DFT results

La4RhTe3 in No. 221 | r2SCAN+rVV10 | shear modulus 24 GPa | Young's modulus 63 GPa
AuCuMg3PdY3 in No. 174 | r2SCAN meta-GGA | shear modulus 22.6 GPa | Young's modulus 61.3 GPa | Poisson ratio 0.36 | density 5.96 g/cm³ | hydrostatic bulk modulus 71.5 GPa | universal anisotropy index 1.8
SiV7 in No. 139 | r2SCAN meta-GGA | shear modulus 55.3 GPa | Young's modulus 152 GPa | Poisson ratio 0.37 | density 6.09 g/cm³ | hydrostatic bulk modulus 198 GPa | universal anisotropy index 0.08
Fe4Ga2O9 in C2/m | r2SCAN meta-GGA | shear modulus 67 GPa | Young's modulus 177 GPa